At the HSE06+D3 level, Pd$_{4}$PtCu$_{4}$Zn in R3m shows a magnetic moment of 0.00 μB/atom.

At the HSE level, interstitial Ga (Ga$_\text{i}$) diffusion in Sc$_{2}$O$_{3}$ in Ia-3 (bixbyite, q = +1) shows an energy barrier for three-dimensional migration of 1.08 eV.

At the HSE level, FeTi$_{3}$V$_{2}$(PO$_{4}$)$_{6}$ in R3 shows a computed min. direct gap of 1.10 eV.

At the r2SCAN+U level, Ni$_{5}$O$_{8}$ in C2/m (at a temperature of 300 K) shows a 100 × F$_{cubic}$/F$_{harmonic}$ at classical thermal displacements of 13, a % of heat-carrying phonon scattering from 4ph processes of 3 and a percentage of κ$_{lat}$ carried by phonon coherences of 1.

At the r²SCAN level, Ni$_{5}$Ag in P4/mmm (in the unit cell of Ni$_{5}$Cu) shows a magnetic moment of 0.56 μB/atom.

At the PET-OMAD-S (machine-learned potential) level, IrCo2Si3 in P4/mmm shows a mean atomic volume of 11.3 A^3/atom.

At the r2SCAN with the coupling to phonons level, MnP-type PdSi in Pnma shows an electronic specific heat coefficient γ calculated with r2SCAN of 1.60 mJ/(mol K²).

According to r²SCAN, Li2CeS3 in C2/m has an enthalpy of formation of -1.77 eV/atom.